Computed values

Calculations on Ti6PdSb (space group Pm-3, no. 200) with GGA-PBEsol yield a logarithmic mean energy of the phonons that couple of 20.6 meV, a London penetration depth without defects of 106 nm, a coherence length without defects of 91 nm, a spread of the superconducting gap over the Fermi surface of 46 % and a product of λ and the phonons' mean square energy of 271 meV².